When HfGa7 (Fm-3m) is calculated with r2SCAN, the N(EF) with SOC is 0.38 per eV per atom.
We ran r2SCAN+rVV10 on orthorhombic SSe₂Sn₂ (Immm) and found that its N(EF) with SOC is 0.34 per eV per atom.